monolayer GeS/Ag(100) was studied in r²SCAN+rVV10, where its work per unit area to rigidly separate the interface equals 0.897 J/m2, its equilibrium interlayer distance d$_{eq}$ equals 2.539 Å, its WF of the contact equals 4.306 eV and its shift of the vacuum level caused by the 2D overlayer equals -0.218 eV.
monolayer MoS$_{2}$/Bi(0001) was studied in r²SCAN+rVV10, where its work per unit area to rigidly separate the interface equals 0.300 J/m2, its equilibrium interlayer distance d$_{eq}$ equals 3.19 Å, its WF of the contact equals 4.25 eV and its shift of the vacuum level caused by the 2D overlayer equals 0.197 eV.
Within r²SCAN+rVV10, monolayer WSe$_{2}$/Cr(110) is found to have a work per unit area to rigidly separate the interface of 1.44 J/m2, an equilibrium interlayer distance d$_{eq}$ of 2.35 Å, a WF of the contact of 4.86 eV and a shift of the vacuum level caused by the 2D overlayer of -0.692 eV.
Within r²SCAN+rVV10, monolayer WS$_{2}$/NiSi$_{2}$(111) is found to have a work per unit area to rigidly separate the interface of 0.350 J/m2, an equilibrium interlayer distance d$_{eq}$ of 3.17 Å, a WF of the contact of 4.66 eV and a shift of the vacuum level caused by the 2D overlayer of -0.0492 eV.
Within r²SCAN+rVV10, monolayer InSe/Ga(010) is found to have a work per unit area to rigidly separate the interface of 0.408 J/m2, an equilibrium interlayer distance d$_{eq}$ of 2.79 Å, a WF of the contact of 4.72 eV and a shift of the vacuum level caused by the 2D overlayer of -0.322 eV.
monolayer MoTe$_{2}$/Au(100) was studied in r²SCAN+rVV10, where its work per unit area to rigidly separate the interface equals 0.828 J/m2, its equilibrium interlayer distance d$_{eq}$ equals 2.773 Å, its WF of the contact equals 5.183 eV and its shift of the vacuum level caused by the 2D overlayer equals -0.826 eV.
monolayer GeS on Bi(0001) was studied in r²SCAN+rVV10, where its work per unit area to rigidly separate the interface equals 0.349 J/m2, its equilibrium interlayer distance d$_{eq}$ equals 3.087 Å, its WF of the contact equals 4.151 eV and its shift of the vacuum level caused by the 2D overlayer equals 0.166 eV.
Within r²SCAN+rVV10, monolayer MoSi2N4 on RhTe2 is found to have a work per unit area to rigidly separate the interface of 0.285 J/m2, an equilibrium interlayer distance d$_{eq}$ of 3.52 Å, a WF of the contact of 5.19 eV and a shift of the vacuum level caused by the 2D overlayer of -0.273 eV.
Within r²SCAN+rVV10, monolayer WSi$_{2}$N$_{4}$/VSe$_{2}$ is found to have a work per unit area to rigidly separate the interface of 0.307 J/m2, an equilibrium interlayer distance d$_{eq}$ of 3.396 Å, a WF of the contact of 5.231 eV and a shift of the vacuum level caused by the 2D overlayer of -0.204 eV.
monolayer PdS$_{2}$/TaN(110) was studied in r²SCAN+rVV10 (remark: the sheet didn't stay whole), where its work per unit area to rigidly separate the interface equals 3.309 J/m2, its equilibrium interlayer distance d$_{eq}$ equals 2.277 Å, its WF of the contact equals 4.355 eV and its shift of the vacuum level caused by the 2D overlayer equals 0.831 eV.
Within r²SCAN+rVV10, monolayer BiOI/MoSi$_{2}$(110) is found to have a work per unit area to rigidly separate the interface of 0.632 J/m2, an equilibrium interlayer distance d$_{eq}$ of 3.019 Å, a WF of the contact of 4.191 eV and a shift of the vacuum level caused by the 2D overlayer of -0.024 eV.
Within r²SCAN+rVV10, monolayer SnS/Al(111) is found to have a work per unit area to rigidly separate the interface of 0.542 J/m2, an equilibrium interlayer distance d$_{eq}$ of 3.03 Å, a WF of the contact of 4.13 eV and a shift of the vacuum level caused by the 2D overlayer of -0.142 eV.
Within r²SCAN+rVV10, monolayer phosphorene/Ca$_{2}$N (remark: the sheet didn't stay whole) is found to have a work per unit area to rigidly separate the interface of 1.92 J/m2, an equilibrium interlayer distance d$_{eq}$ of 2.64 Å, a WF of the contact of 3.59 eV and a shift of the vacuum level caused by the 2D overlayer of 0.683 eV.
monolayer Sb$_{2}$Te$_{3}$/NbS$_{2}$ was studied in r²SCAN+rVV10, where its work per unit area to rigidly separate the interface equals 0.348 J/m2, its equilibrium interlayer distance d$_{eq}$ equals 3.207 Å, its WF of the contact equals 6.287 eV and its shift of the vacuum level caused by the 2D overlayer equals -1.263 eV.
monolayer phosphorene/Ni(111) was studied in r²SCAN+rVV10, where its work per unit area to rigidly separate the interface equals 2.991 J/m2, its equilibrium interlayer distance d$_{eq}$ equals 1.811 Å, its WF of the contact equals 4.937 eV and its shift of the vacuum level caused by the 2D overlayer equals -0.336 eV.
Within r²SCAN+rVV10, monolayer MoS$_{2}$/VS$_{2}$ is found to have a work per unit area to rigidly separate the interface of 0.367 J/m2, an equilibrium interlayer distance d$_{eq}$ of 3.078 Å, a WF of the contact of 5.667 eV and a shift of the vacuum level caused by the 2D overlayer of -0.114 eV.